Within optB88-vdW, orthorhombic Ca2 Ga1 Si1 [Amm2] is found to have an electronic density of states near the Fermi level (within about 0.2 eV) of 0.320 states/eV per atom and a Fermi-surface average of v_F of 4.077 10⁵ m/s. Within AM05, NaCl-type scandium phosphide is found to have an electronic density of states near the Fermi level (within about 0.2 eV) of 0.132 states/eV per atom. Within HSE, hexagonal Au1 Sb1 Zn1 [P6₃mc] ((0001) plane strained biaxially by +3%) is found to have an electronic density of states near the Fermi level (within about 0.2 eV) of 0.244 states/eV per atom. tetragonal Mg2 Pt1 [I4/mcm] (at the lattice parameters of Mg₂Ni) was studied in BEEF-vdW, where its electronic density of states near the Fermi level (within about 0.2 eV) equals 0.261 states/eV per atom. tetragonal Pt2 Sc1 Zn1 [I4/mmm] was studied in r²SCAN, where its electronic density of states near the Fermi level (within about 0.2 eV) equals 0.273 states/eV per atom, its Fermi-surface average of v_F equals 7.879 10⁵ m/s, its direction-averaged ω_p equals 5.519 eV, its free-carrier plasma energy in the ab plane equals 3.645 eV, its intraband plasma energy for polarisation parallel to the c axis equals 8.050 eV and its directionally averaged resistivity–mean free path product equals 13.56 10⁻¹⁶ Ω m². Within r2SCAN+SOC, tetragonal Cd1 La1 Zn1 Zr1 [I4/mmm] is found to have an electronic density of states near the Fermi level (within about 0.2 eV) of 0.856 states/eV per atom. Within GGA-PBEsol, a cubic Ag1 Ni4 S8(001) slab [F4̄3m] (film thickness 4.8 Å) is found to have an electronic density of states near the Fermi level (within about 0.2 eV) of 0.593 states/eV per atom. monoclinic O3 S3 Sc1 Sr2 W1 [Cm] was studied in vdW-DF-cx (remark: doubtful: a missing or small moment may come from starting with too little spin, or none), where its electronic density of states near the Fermi level (within about 0.2 eV) equals 0.262 states/eV per atom. monoclinic Co1 Ga1 Ge1 Sc2 [C2/m] (at the lattice parameters of Sc₂CoSiGe) was studied in r²SCAN, where its electronic density of states near the Fermi level (within about 0.2 eV) equals 0.616 states/eV per atom. trigonal C2 Hf1 N1 Zr2 [P3̄m1] was studied in MS2, where its electronic density of states near the Fermi level (within about 0.2 eV) equals 0.167 states/eV per atom. Within GGA-PBEsol, V3W3Sb2 [R32] is found to have an electronic density of states near the Fermi level (within about 0.2 eV) of 0.647 states/eV per atom. HgSnSTe [P4/mmm] was studied in WC, where its electronic density of states near the Fermi level (within about 0.2 eV) equals 0.253 states/eV per atom and its Fermi-surface average of v_F equals 7.506 10⁵ m/s.